{"compound": "tetragonal TaCuAl₂", "space_group": "No. 123", "system": "neutral Al-site vacancy (V(Al)), 32 atoms/cell", "method": "TASK", "density of states N(E) averaged over approximately EF ± 0.4 eV [states/eV per atom]": 0.293}
{"compound": "tetragonal Y₄Te₇", "space_group": "No. 111", "method": "r2SCAN+rVV10", "worst-axis ρ0λ [×10⁻¹⁶ Ω m²]": 611}